Simulation summary

Ba2YFe3O8 in P4/mmm, for T = 300 K
functional: r2SCAN+U
50% quantile of the κ_L-weighted phonon frequency distribution for a 100 nm grain size: 104 1/cm
90% quantile of the κ_L-weighted phonon frequency distribution for a 100 nm grain size: 351 1/cm

Au2InTe3 in Cc, for T = 300 K
functional: r2SCAN+rVV10
50% quantile of the κ_L-weighted phonon frequency distribution for a 100 nm grain size: 18 1/cm
90% quantile of the κ_L-weighted phonon frequency distribution for a 100 nm grain size: 60 1/cm

Nd4S3Br6 in C2/c, at 300 K
functional: r2SCAN+rVV10
50% quantile of the κ_L-weighted phonon frequency distribution for a 100 nm grain size: 60 1/cm
90% quantile of the κ_L-weighted phonon frequency distribution for a 100 nm grain size: 236 1/cm

Ge3Te2Se in P3m1, for T = 600 K
functional: r2SCAN+rVV10
50% quantile of the κ_L-weighted phonon frequency distribution for a 100 nm grain size: 53 1/cm
90% quantile of the κ_L-weighted phonon frequency distribution for a 100 nm grain size: 123 1/cm

K2NiAs2 in Cmcm, for T = 300 K
functional: r2SCAN+rVV10
50% quantile of the κ_L-weighted phonon frequency distribution for a 100 nm grain size: 40 1/cm
90% quantile of the κ_L-weighted phonon frequency distribution for a 100 nm grain size: 142 1/cm

K2HgO2 in I4/mmm, at 300 K
functional: r²SCAN
50% quantile of the κ_L-weighted phonon frequency distribution for a 100 nm grain size: 47 1/cm
90% quantile of the κ_L-weighted phonon frequency distribution for a 100 nm grain size: 157 1/cm

Mn2TiO6 in P-31m, for T = 600 K
functional: r2SCAN+U
50% quantile of the κ_L-weighted phonon frequency distribution for a 100 nm grain size: 147 1/cm
90% quantile of the κ_L-weighted phonon frequency distribution for a 100 nm grain size: 381 1/cm

MnFeP4O12 in C2/c, for T = 300 K
functional: r2SCAN+U
50% quantile of the κ_L-weighted phonon frequency distribution for a 100 nm grain size: 87 1/cm
90% quantile of the κ_L-weighted phonon frequency distribution for a 100 nm grain size: 328 1/cm

CaTiTeO6 in P312, for T = 600 K
functional: r²SCAN
50% quantile of the κ_L-weighted phonon frequency distribution for a 100 nm grain size: 87 1/cm
90% quantile of the κ_L-weighted phonon frequency distribution for a 100 nm grain size: 246 1/cm

Ba2CaAg2S4 in C2/m, at 300 K
functional: r2SCAN+rVV10
50% quantile of the κ_L-weighted phonon frequency distribution for a 100 nm grain size: 45 1/cm
90% quantile of the κ_L-weighted phonon frequency distribution for a 100 nm grain size: 160 1/cm

Rb2LiCoH6 in P-3m1, for T = 300 K
functional: r²SCAN
50% quantile of the κ_L-weighted phonon frequency distribution for a 100 nm grain size: 72 1/cm
90% quantile of the κ_L-weighted phonon frequency distribution for a 100 nm grain size: 199 1/cm

ordered Sr0.2Ca0.8Te in I4/mmm, for T = 300 K
functional: r2SCAN+rVV10
50% quantile of the κ_L-weighted phonon frequency distribution for a 100 nm grain size: 66 1/cm
90% quantile of the κ_L-weighted phonon frequency distribution for a 100 nm grain size: 103 1/cm

Ba3MgSb2O9 in P-3m1, for T = 300 K
functional: r²SCAN
50% quantile of the κ_L-weighted phonon frequency distribution for a 100 nm grain size: 82 1/cm
90% quantile of the κ_L-weighted phonon frequency distribution for a 100 nm grain size: 241 1/cm

PdIr2F9 in P321, for T = 300 K
functional: r²SCAN
50% quantile of the κ_L-weighted phonon frequency distribution for a 100 nm grain size: 46 1/cm
90% quantile of the κ_L-weighted phonon frequency distribution for a 100 nm grain size: 89 1/cm

Na2MnCr2Se6 in C2/m, for T = 600 K
functional: r²SCAN
50% quantile of the κ_L-weighted phonon frequency distribution for a 100 nm grain size: 69 1/cm
90% quantile of the κ_L-weighted phonon frequency distribution for a 100 nm grain size: 149 1/cm

ScNbO4 in Pnc2, at 600 K
functional: r²SCAN
50% quantile of the κ_L-weighted phonon frequency distribution for a 100 nm grain size: 95 1/cm
90% quantile of the κ_L-weighted phonon frequency distribution for a 100 nm grain size: 295 1/cm